First-principles data

Compound	Space group	Theory	Remark	Result
La2AgCu	Amm2	LDA	-	volume of the unit cell 196.9 Å³; number of formula units Z 2
SrPbTi2O6	P4/mmm	PBEsol	-	volume of the unit cell 119.3 Å³; number of formula units Z 1
YCu2O4	C2/c	r2SCAN+U	-	volume of the unit cell 304.4 Å³; number of formula units Z 4
HfRh2Zn	Pmmm	PBEsol	-	volume of the unit cell (4 atoms) 59.89 Å³
KNaO	Fddd	HSE06	-	volume of the unit cell 865.4 Å³; number of atoms in the cell 48; volume per atom 18.03 Å³
AgCuAl2	I-4m2	HSEsol	-	volume of the unit cell 118.2 Å³; number of formula units Z 2
SrTl2O2	R-3m	r2SCAN+D4	-	volume of the unit cell (hexagonal axes) 312.8 Å³; number of atoms in the cell 15
Y3Se2S	Immm	r2SCAN	-	volume of the unit cell 275.8 Å³; number of atoms in the cell 12
Ni5CuAl4	P4/mmm	r2SCAN	-	volume of the unit cell (Z = 1) 115.5 Å³; volume per atom 11.55 Å³
Li(H2Se)(SeH)	C2/m	r2SCAN+rVV10	-	volume of the unit cell (24 atoms) 458.6 Å³
MgTiAuPd	F-43m	PBEsol	-	volume of the unit cell (16 atoms) 257.4 Å³; volume per atom 16.09 Å³
Mo3Co	Cmmm	EAM (force field)	doubtful: it relaxed to a cell whose proportions differ from the given one's by over 8%	volume of the unit cell (Z = 2) 118.7 Å³
AlV(P2O7)2	P21/c	r2SCAN+rVV10	-	volume of the unit cell (80 atoms) 927.2 Å³
Cd3Zn5S6Se2	P3m1	PBEsol	-	volume of the unit cell (16 atoms) 352.0 Å³
fcc titanium	-	PET-OMat-S (machine-learned potential)	-	volume of the unit cell 68.94 Å³; number of atoms in the cell 4
CsLaTe2	P63/mmc	PET-MAD-S 1.6 (machine-learned potential)	-	volume of the unit cell (8 atoms) 347.7 Å³